## CaFeAs in Pnma, no. 62
DFT-r2SCAN results
conventional cell volume: 236.5 Å³
number of atoms in the cell: 12

## MgPt2Zn5 in Immm
DFT-r2SCAN results
cell volume V: 258.9 Å³
number of atoms in the cell: 16